BaNb7O9 [P4/mmm]
functional: r2SCAN
average interband ε2 from 800 to 2500 nm: 17.9
average C_abs/V of a small sphere in water (λ = 700–1350 nm): 6.2 μm² per μm³
average C_abs/V of a small sphere in water (λ = 400–700 nm): 18.6 μm² per μm³